{"compound": "orthorhombic NbFeSi", "space_group": "No. 62", "method": "r²SCAN, for the best-conducting or the mean polarisation", "remark": "above a zero of ε1 at 0.44 eV that is too damped to count", "lowest plasmon energy ħω_p (highest-conductivity or averaged polarization) [eV]": 20.78}
{"compound": "tetragonal BaMo2N4", "space_group": "No. 82", "method": "r²SCAN, for the best-conducting or the mean polarisation", "remark": "above a zero of ε1 at 1.90 eV that is too damped to count", "lowest plasmon energy ħω_p (highest-conductivity or averaged polarization) [eV]": 11.91}
{"compound": "hexagonal Ca2GaSiC6", "space_group": "No. 187", "method": "r²SCAN, for the best-conducting or the mean polarisation", "lowest plasmon energy ħω_p (highest-conductivity or averaged polarization) [eV]": 8.63}
{"compound": "beta-ZrPt", "method": "r²SCAN, for the best-conducting or the mean polarisation", "lowest plasmon energy ħω_p (highest-conductivity or averaged polarization) [eV]": 2.68}
{"compound": "Mg2PtSi", "space_group": "P63/mmc", "method": "r²SCAN, for the best-conducting or the mean polarisation", "remark": "above a zero of ε1 at 1.28 eV that is too damped to count", "lowest plasmon energy ħω_p (highest-conductivity or averaged polarization) [eV]": 16.41}
{"compound": "hexagonal YCo3B2", "space_group": "No. 191", "method": "r²SCAN, for the best-conducting or the mean polarisation", "remark": "above a zero of ε1 at 1.28 eV that is too damped to count", "lowest plasmon energy ħω_p (highest-conductivity or averaged polarization) [eV]": 13.52}
{"compound": "hexagonal Nb3S4", "space_group": "No. 176", "method": "r²SCAN+rVV10, for the best-conducting or the mean polarisation", "remark": "above a zero of ε1 at 0.86 eV that is too damped to count", "lowest plasmon energy ħω_p (highest-conductivity or averaged polarization) [eV]": 22.01}
{"compound": "Li5ZnAlSn", "space_group": "R3m", "method": "r²SCAN, for the best-conducting or the mean polarisation", "lowest plasmon energy ħω_p (highest-conductivity or averaged polarization) [eV]": 1.96}
{"compound": "monoclinic Hf2TaN4", "space_group": "No. 12", "method": "r²SCAN, for the best-conducting or the mean polarisation", "lowest plasmon energy ħω_p (highest-conductivity or averaged polarization) [eV]": 16.30}
{"compound": "Sr2Mg2Zn", "space_group": "Immm", "method": "r²SCAN, for the best-conducting or the mean polarisation", "lowest plasmon energy ħω_p (highest-conductivity or averaged polarization) [eV]": 9.41}
{"compound": "tetragonal BiGeTe", "space_group": "No. 129", "system": "wavelength: 250, thickness: 10", "method": "r²SCAN, for the best-conducting or the mean polarisation", "remark": "above a zero of ε1 at 0.62 eV that is too damped to count", "lowest plasmon energy ħω_p (highest-conductivity or averaged polarization) [eV]": 16.07}
{"compound": "trigonal K4HgC16", "space_group": "No. 164", "system": "wavelength: 633, thickness: 10", "method": "PBEsol, for the best-conducting or the mean polarisation", "lowest plasmon energy ħω_p (highest-conductivity or averaged polarization) [eV]": 2.37}